First-principles data

## Ba2MgB2S6 in R-3m
r²SCAN results
r2SCAN gap without the coupling: 1.08 eV

## Cu1 O1 S1 Y1 in Pmmn
r²SCAN results
r2SCAN gap without the coupling: 1.66 eV

## cesium silver palladium fluoride (Cs$_3$Ag$_2$PdF$_9$) in P-3m1
r²SCAN results
r2SCAN gap without the coupling: 0.19 eV

## C12H16Cl2N2O in P-1
r²SCAN results
r2SCAN gap without the coupling: 2.47 eV

## MgBe2N2 in P-3m1
r²SCAN results
r2SCAN gap without the coupling: 4.78 eV

## potassium magnesium sulfide (K$_2$Mg$_3$S$_4$) in P2/c
r²SCAN results
r2SCAN gap without the coupling: 3.83 eV

## lithium strontium protactinium selenide (Li$_3$Sr$_2$PaSe$_6$) in C2/m
r²SCAN results
r2SCAN gap without the coupling: 1.84 eV

## francium zinc gallium fluoride (FrZnGaF$_6$) in Imma
r²SCAN results
r2SCAN gap without the coupling: 4.69 eV